Simulation summary

DFT (r2SCAN) run on ZrNi8 [I4/mmm] finished: cell volume V = 208.1 Å³, number of atoms in the cell = 18
PET-OMATPES (a learned potential that was trained on r2SCAN), at its own relaxed structure and not DFT's run on Rh2VSn [I4/mmm] finished: unit cell volume (8 atoms) = 121.9 Å³
rVV10 run on Hf3Mo2Se9Te [P3m1] finished: cell volume V = 365.4 Å³, number of formula units Z = 1, volume per atom = 24.36 Å³
r2SCAN+rVV10 run on AgMg3Se4 [Pm-3m] finished: unit cell volume = 162.4 Å³, number of atoms in the cell = 8
rev-vdW-DF2 run on NbW [Pm-3m] finished: unit cell volume (2 atoms) = 33.47 Å³
MS1 run on Cd2SeTe [I-42d] finished: volume of the conventional unit cell = 512.2 Å³, number of formula units Z = 4
DFT (r2SCAN) run on ZrTiCo2Ir2Zn2 [P-4m2] finished: volume of the conventional unit cell (8 atoms) = 113.1 Å³, volume per atom = 14.14 Å³
OFR2 run on L12 AuPd3 [Pm-3m] finished: unit cell volume = 60.93 Å³, number of formula units Z = 1